First-principles data

[r²SCAN+rVV10] tetragonal ordered Mg₀.₂Zn₀.₈Te (space group #82): shallow-donor binding energy in the hydrogenic effective-mass approximation = 20.5 meV, aB* of a hydrogen-like donor = 36.5 Å, static permittivity εs in the screened Coulomb potential of a point charge = 9.6